Simulation summary

With r²SCAN with HSE06 band edges, we obtain for a substitutional Si impurity at the Sb site (SiSb) in monoclinic SbO2F in #9 (assuming phase equilibrium with the bulk decomposition products) a defect formation energy at the valence band maximum (q = 0) of 2.99 eV and a defect formation energy at the valence band maximum (q = -1) of 4.33 eV.

Calculations on a substitutional P impurity at the O site (PO) in rhombohedral IGZO (ZnInGaO4) in #160 (3a site at x = 0, y = 0, z = 0.1, growth conditions giving the lowest defect formation energy) with r²SCAN with HSE06 band edges (remark: further charges may be stable) yield a defect formation energy at the valence band maximum (q = -1) of 7.68 eV.

With r²SCAN with HSE06 band edges, we obtain for a substitutional Li impurity at the Zn site (LiZn) in chalcopyrite-type zinc silicon diphosphide (in the growth regime where the defect forms most readily) a defect formation energy at the valence band maximum (q = 0) of 1.37 eV and a defect formation energy at the valence band maximum (q = -1) of 1.41 eV.

Calculations on In on Cu's site in AgCuIn2S4 in I-42m (in the growth that favours it most) with r²SCAN with HSE06 band edges (remark: further charges may be stable) yield a defect formation energy at the valence band maximum (q = +2) of -0.62 eV, a defect formation energy at the valence band maximum (q = +1) of 0.41 eV and a defect formation energy at the valence band maximum (q = 0) of 1.47 eV.

Calculations on Hf on Y's site in rock-salt YN in Fm-3m (in the growth that favours it most) with r²SCAN with HSE06 band edges (remark: further charges may be stable; Its formation energy is below zero at every Fermi level, so either the crystal takes up this defect in bulk, or a competing phase that would limit it isn't listed) yield a defect formation energy at the valence band maximum (q = +1) of -1.53 eV and a defect formation energy at the valence band maximum (q = 0) of -0.43 eV.

Calculations on a vanadium-site vacancy (v_V) in tetragonal scheelite bismuth orthovanadate in #88 (in the growth regime where the defect forms most readily) with r²SCAN with HSE06 band edges yield a defect formation energy at the valence band maximum (q = +1) of 3.93 eV, a defect formation energy at the valence band maximum (q = 0) of 5.26 eV, a defect formation energy at the valence band maximum (q = -1) of 6.52 eV, a defect formation energy at the valence band maximum (q = -2) of 8.33 eV, a defect formation energy at the valence band maximum (q = -3) of 9.97 eV and a defect formation energy at the valence band maximum (q = -5) of 12.42 eV.

Calculations on antisite Sr on the In sublattice (SrIn) in monoclinic Sr2In2O5 in #12 (in the growth regime where the defect forms most readily) with r²SCAN with HSE06 band edges (remark: further charges may be stable) yield a defect formation energy at the valence band maximum (q = 0) of 0.99 eV and a defect formation energy at the valence band maximum (q = -1) of 2.28 eV.

Calculations on a substitutional Mg impurity at the Ga site (MgGa) in monoclinic AgGaTeSe in #9 (in the growth regime where the defect forms most readily) with r²SCAN+rVV10 with HSE06 band edges yield a defect formation energy at the valence band maximum (q = 0) of 1.25 eV and a defect formation energy at the valence band maximum (q = -1) of 1.28 eV.

With r²SCAN with HSE06 band edges, we obtain for Fe on As's site in cristobalite-type BAsO4 in I-4 (in the growth that favours it most) (remark: further charges may be stable) a defect formation energy at the valence band maximum (q = 0) of 3.10 eV, a defect formation energy at the valence band maximum (q = -1) of 6.28 eV and a defect formation energy at the valence band maximum (q = -2) of 10.81 eV.

With r²SCAN+rVV10 with HSE06 band edges, we obtain for antisite Te on the Ge sublattice (TeGe) in tetragonal Ga2GeTe in #122 (in the growth regime where the defect forms most readily) (remark: further charges may be stable) a defect formation energy at the valence band maximum (q = +2) of 0.19 eV, a defect formation energy at the valence band maximum (q = +1) of 1.31 eV and a defect formation energy at the valence band maximum (q = 0) of 2.44 eV.

Calculations on a Ga interstitial (Ga_i) in triclinic Sr3Ga4O9 in #2 (in the growth regime where the defect forms most readily) with r²SCAN with HSE06 band edges (remark: further charges may be stable) yield a defect formation energy at the valence band maximum (q = +3) of -6.87 eV, a defect formation energy at the valence band maximum (q = +2) of -4.21 eV and a defect formation energy at the valence band maximum (q = +1) of -1.97 eV.

With r²SCAN with HSE06 band edges, we obtain for a substitutional Si impurity at the N site (SiN) in beta-strontium carbodiimide (in the growth regime where the defect forms most readily) (remark: further charges may be stable) a defect formation energy at the valence band maximum (q = +2) of 1.65 eV, a defect formation energy at the valence band maximum (q = +1) of 2.97 eV, a defect formation energy at the valence band maximum (q = 0) of 4.75 eV and a defect formation energy at the valence band maximum (q = -1) of 7.30 eV.

Calculations on an O-site vacancy (VO) in monoclinic BaHI3O9 in #14 (defect on 4e at 0.23, 0.63, 0.49, at the chemical potentials of the phases the host would decompose to) with r²SCAN with HSE06 band edges (remark: further charges may be stable) yield a defect formation energy at the valence band maximum (q = +2) of -1.73 eV, a defect formation energy at the valence band maximum (q = +1) of -0.11 eV and a defect formation energy at the valence band maximum (q = 0) of 1.56 eV.

Calculations on antisite Zn on the As sublattice (ZnAs) in monoclinic Zn4O(AsO4)2 in #14 (Wyckoff site 4e at 0.34, 0.5, 0.73, growth conditions giving the lowest defect formation energy) with r²SCAN with HSE06 band edges yield a defect formation energy at the valence band maximum (q = +2) of 4.34 eV, a defect formation energy at the valence band maximum (q = +1) of 4.71 eV, a defect formation energy at the valence band maximum (q = 0) of 5.31 eV, a defect formation energy at the valence band maximum (q = -2) of 8.24 eV and a defect formation energy at the valence band maximum (q = -3) of 10.38 eV.

Calculations on a Se interstitial (Se_i) in tetragonal ordered Mg0.2Cd0.8Se in #82 (in the growth regime where the defect forms most readily) with r²SCAN+rVV10 with HSE06 band edges yield a defect formation energy at the valence band maximum (q = +2) of 1.11 eV, a defect formation energy at the valence band maximum (q = +1) of 1.17 eV, a defect formation energy at the valence band maximum (q = 0) of 1.52 eV and a defect formation energy at the valence band maximum (q = -1) of 4.15 eV.

With r²SCAN with HSE06 band edges, we obtain for a substitutional Li impurity at the Hg site (LiHg) in cubic ordered Mg0.75Hg0.25S in #215 (in the growth regime where the defect forms most readily) a defect formation energy at the valence band maximum (q = +1) of 0.96 eV, a defect formation energy at the valence band maximum (q = 0) of 1.13 eV and a defect formation energy at the valence band maximum (q = -1) of 2.00 eV.

Calculations on a substitutional F impurity at the O site (FO) in monoclinic BaSrMgSi2O7 in #4 (2a site at x = 0.24, y = 0.69, z = 0.13, growth conditions giving the lowest defect formation energy) with r²SCAN with HSE06 band edges yield a defect formation energy at the valence band maximum (q = +1) of -3.11 eV and a defect formation energy at the valence band maximum (q = -1) of 7.39 eV.

With r²SCAN+rVV10 with HSE06 band edges, we obtain for a substitutional Mg impurity at the Al site (MgAl) in chalcopyrite silver aluminum ditelluride (in the growth regime where the defect forms most readily) a defect formation energy at the valence band maximum (q = 0) of 0.97 eV and a defect formation energy at the valence band maximum (q = -1) of 1.04 eV.

Calculations on a substitutional N impurity at the O site (NO) in triclinic Sr2Sc2(B2O5)(BO3)2 in #2 (1a site at x = 0, y = 0, z = 0, growth conditions giving the lowest defect formation energy) with r²SCAN with HSE06 band edges (remark: further charges may be stable) yield a defect formation energy at the valence band maximum (q = 0) of 1.98 eV and a defect formation energy at the valence band maximum (q = -1) of 4.60 eV.

Calculations on a K interstitial (K_i) in rhombohedral KLaTe2 in #166 (in the growth regime where the defect forms most readily) with r²SCAN+rVV10 with HSE06 band edges yield a defect formation energy at the valence band maximum (q = +1) of -0.60 eV and a defect formation energy at the valence band maximum (q = 0) of 1.55 eV.

With r²SCAN with HSE06 band edges, we obtain for Si on Cu's site in CuSi2P3 in Cc (in the growth that favours it most) (remark: further charges may be stable) a defect formation energy at the valence band maximum (q = +3) of 0.53 eV and a defect formation energy at the valence band maximum (q = +1) of 1.44 eV.

With r²SCAN+rVV10 with HSE06 band edges, we obtain for a Te-site vacancy (VTe) in monoclinic AgBiSnTe3 in #11 (Wyckoff site 2e at 0.73, 0.25, 0.98, growth conditions giving the lowest defect formation energy) (remark: further charges may be stable; By its imaginary polar vibration the perfect crystal would distort at 0 K, and these numbers are for the undistorted form) a defect formation energy at the valence band maximum (q = +2) of 0.12 eV and a defect formation energy at the valence band maximum (q = 0) of 1.19 eV.

With r²SCAN with HSE06 band edges, we obtain for a substitutional Sb impurity at the Ge site (SbGe) in tetragonal Li2SrGeS4 in #121 (in the growth regime where the defect forms most readily) a defect formation energy at the valence band maximum (q = +1) of -1.03 eV, a defect formation energy at the valence band maximum (q = 0) of 1.11 eV and a defect formation energy at the valence band maximum (q = -1) of 3.64 eV.

With r²SCAN with HSE06 band edges, we obtain for a substitutional N impurity at the O site (NO) in rhombohedral LuBi(BO3)2 in #148 (in the growth regime where the defect forms most readily) (remark: further charges may be stable) a defect formation energy at the valence band maximum (q = +1) of 2.77 eV, a defect formation energy at the valence band maximum (q = 0) of 3.59 eV and a defect formation energy at the valence band maximum (q = -1) of 5.24 eV.